{"formula": "Fe4PtPd", "sg": "F-43m", "case": "Au substituting for Fe, 25% Au", "xc": "HSE06", "density of states within about 0.4 eV of the Fermi level [states/eV per atom]": 0.325, "spin polarisation near the Fermi level [%]": -19.44, "net spin moment of the cell [μB]": 9.954, "largest spin moment on one atom [μB]": 3.304}
{"formula": "Hf5N2", "sg": "#2", "case": "Bi substitutional on Hf (BiHf) (site 3 of 3), 1 in 20", "xc": "r²SCAN", "density of states within about 0.4 eV of the Fermi level [states/eV per atom]": 0.512}
{"formula": "Al6N2P2SbAs", "sg": "#1", "xc": "PBEsol", "density of states within about 0.4 eV of the Fermi level [states/eV per atom]": 0.096, "shear modulus (Hill average) [GPa]": 47.01, "Young's modulus (Hill average) [GPa]": 121.0, "Poisson's ratio (Hill average)": 0.286, "longitudinal speed of sound in a polycrystal [km/s]": 6.701, "transverse speed of sound in a polycrystal [km/s]": 3.666}
{"formula": "HfNi6Sb", "sg": "#123", "case": "Zr substitutional on Hf (ZrHf), 1 in 4", "xc": "HSE06", "density of states within about 0.4 eV of the Fermi level [states/eV per atom]": 0.355}
{"formula": "Ba8RhAu4", "sg": "R-3m", "case": "Pt substituting for Au (site 1 of 2), 1 in 8", "xc": "SOGGA", "density of states within about 0.4 eV of the Fermi level [states/eV per atom]": 0.721}
{"formula": "MoPdCoNiGe2", "sg": "#99", "case": "1 + 1 superlattice", "xc": "TASK", "remark": "doubtful: the average over energy may be far from the value at the Fermi level itself, and can even change the other way", "density of states within about 0.4 eV of the Fermi level [states/eV per atom]": 0.770}
{"formula": "Pd3In", "sg": "#221", "case": "Rh substitutional on Pd (RhPd), 1 in 24", "xc": "r²SCAN+SOC", "density of states within about 0.4 eV of the Fermi level [states/eV per atom]": 0.743}
{"formula": "NbGeAs", "sg": "P4/nmm", "case": "neutral Nb-on-Ge antisite, 24-atom cell", "xc": "PBEsol", "density of states within about 0.4 eV of the Fermi level [states/eV per atom]": 0.372}
{"formula": "Ti3Mo2Si3C8", "sg": "#156", "xc": "LDA", "density of states within about 0.4 eV of the Fermi level [states/eV per atom]": 0.357}
{"formula": "BaGaP2O8", "sg": "C2/m", "xc": "HSE06", "density of states within about 0.4 eV of the Fermi level [states/eV per atom]": 0.433}
{"formula": "PtCoO2", "sg": "R-3m", "case": "Al substituting for Pt, 1 in 7", "xc": "OFR2", "remark": "doubtful", "density of states within about 0.4 eV of the Fermi level [states/eV per atom]": 0.259}
{"formula": "CaV4O10", "sg": "#6", "case": "W substitutional on vanadium (W_V) (site 1 of 4), 1 in 8", "xc": "HSE06", "density of states within about 0.4 eV of the Fermi level [states/eV per atom]": 0.014, "net spin moment of the cell [μB]": 1, "largest spin moment on one atom [μB]": 0.776}
{"formula": "NbMoSi2C4", "sg": "#156", "case": "P3m1 order with 30% unlike pairs", "xc": "HSE06", "remark": "doubtful: the average over energy may be far from the value at the Fermi level itself, and can even change the other way", "density of states within about 0.4 eV of the Fermi level [states/eV per atom]": 0.316}
{"formula": "Pt7Ni5", "sg": "#10", "xc": "PBEsol", "remark": "doubtful: it relaxed to a cell whose proportions differ from the given one's by over 8%", "density of states within about 0.4 eV of the Fermi level [states/eV per atom]": 1.502, "spin polarisation near the Fermi level [%]": -33.39, "largest spin moment on one atom [μB]": 0.703}
{"formula": "GaBAsSb", "sg": "#156", "xc": "r²SCAN+D4", "remark": "doubtful", "density of states within about 0.4 eV of the Fermi level [states/eV per atom]": 0.105}
{"formula": "Y2PdAl", "sg": "#38", "xc": "HSE06", "density of states within about 0.4 eV of the Fermi level [states/eV per atom]": 0.694}